According to DFT (PBE), CdPb6Se2Te5 (space group R3m, no. 160) has a unit-cell volume (hexagonal axes, Z = 3) of 1823 Å³.
At the hybrid DFT (HSE06) level, CNTa2Ti2 (space group P3m1, no. 156) shows a unit-cell volume of 78.23 Å³, a number of formula units Z of 1 and a volume per atom of 13.04 Å³.
At the DFT (r2SCAN) level, BeGd2O4 (space group Cmc2_1, no. 36) shows a unit-cell volume (Z = 4) of 347.5 Å³.
At the DFT (r2SCAN) level, GaN3Y4 (space group P6_3/mmc, no. 194) shows a unit-cell volume of 275.0 Å³ and a number of atoms in the cell of 16.
At the r2SCAN+rVV10 level, Al3Co2Rh (space group Cmmm, no. 65) shows a unit-cell volume of 142.9 Å³ and a number of atoms in the cell of 12.
According to r2SCAN+rVV10, HNaS (space group Imm2, no. 44) has a unit-cell volume (6 atoms) of 101.5 Å³.
According to DFT (PBE), tetragonal F6KSb (space group P4_2/mcm, no. 132) has a unit-cell volume of 294.9 Å³, a number of formula units Z of 2 and a volume per atom of 18.43 Å³.
According to DFT (PBE), Au3Ni3Sn2 (space group R-3m, no. 166) has a unit-cell volume (hexagonal axes) of 401.8 Å³ and a number of atoms in the cell of 24.
According to MACE-MPA-0 (machine-learned potential), Mg2Zn2TeS3 (space group Cm) has a unit-cell volume of 382.7 Å³ and a number of atoms in the cell of 16.
At the DFT (PBEsol) level, AgLa (space group Pnma, no. 62) shows a unit-cell volume of 217.4 Å³ and a number of formula units Z of 4.
According to DFT (PBEsol), ScGa2AlN4 (space group Pm) has a unit-cell volume of 95.48 Å³ and a number of formula units Z of 1.
At the r2SCAN+D3(BJ) level, CCl3F3Si (space group C2/m) shows a unit-cell volume of 661.9 Å³ and a number of atoms in the cell of 32.